{"compound": "Pm-3m HoRh(100) on F-43m AlSb(110)", "method": "r2SCAN+rVV10", "shortest distance across [Å]": 2.38, "interface dipole [eV]": -0.43}
{"compound": "tetragonal CuInTe2 (110) with a tetragonal TiAl3 (101) overlayer", "method": "r2SCAN+rVV10", "shortest distance across [Å]": 2.36, "interface dipole [eV]": 0.05}
{"compound": "orthorhombic Bi2MoO6 (120) with a trigonal GeO2 (10-10) overlayer", "method": "r2SCAN+rVV10", "shortest distance across [Å]": 1.76, "interface dipole [eV]": 1.27}
{"compound": "cubic BaS (100) with a hexagonal WN (10-10) overlayer", "method": "r2SCAN+rVV10", "shortest distance across [Å]": 2.40, "interface dipole [eV]": 1.88}
{"compound": "tetragonal NbAs (001) with a rhombohedral Ni3Se2 (10-11) overlayer", "method": "r2SCAN+rVV10", "shortest distance across [Å]": 2.42}
{"compound": "cubic AlP (110) with a trigonal TiTe2 (0001) overlayer", "method": "r2SCAN+rVV10", "shortest distance across [Å]": 3.41, "interface dipole [eV]": -0.05}
{"compound": "orthorhombic MoO3 (100) with an orthorhombic Zn2SnO4 (001) [spinel (100)] overlayer", "method": "r2SCAN+rVV10", "shortest distance across [Å]": 2.07}
{"compound": "Fm-3m Ir(100) on Pmc21 ScAlN2(110) [wurtzite (10-10)]", "method": "r2SCAN+rVV10", "shortest distance across [Å]": 2.03, "interface dipole [eV]": 2.43}